Calculated properties

Fe3GaN (Cmcm)
functional: HSE06
magnetic moment: 9.54 μB per formula unit

Lu2TiNbO7 (Cmcm)
functional: mBJ
remark: another spin order may be lower
total magnetic moment per formula unit: 1.00 μB

KNi4Ga2 (I4/mcm)
functional: PBE
net magnetic moment: 0.00 μB per formula unit

thulium nickel borocarbide (TmNi2B2C) (I4/mmm)
functional: HSE06
remark: 4f moments left out
magnetic moment: 0.40 μB per formula unit

SrHf4N6 (Cmcm)
functional: r²SCAN+rVV10
net magnetisation: 0.00 μB per formula unit

PuGe2 (P6/mmm)
functional: HSE06
remark: not the ground state; doubtful: the cell isn't fully relaxed
magnetic moment: 5.12 μB per formula unit

Pr3Au6Sn5 (Pmmn)
functional: r²SCAN
remark: 4f moments left out
net magnetic moment per f.u.: 0.00 μ_B

MnRh2In5 (P-1)
functional: PBE
remark: another spin order may be lower
net moment per formula unit: 3.40 μB

BaCa2P2 (P-3m1)
functional: r²SCAN
net magnetic moment per f.u.: 0.00 μ_B

YAsTe (Pnma)
functional: r²SCANh
total magnetic moment: 0.00 μB per formula unit

CdZnInSbTe2 (Cm)
functional: r²SCAN+rVV10
magnetic moment: 0.00 μB/formula unit

MnCl2F (C2/m)
functional: r²SCAN+U
total spin moment per formula unit: 0.00 μB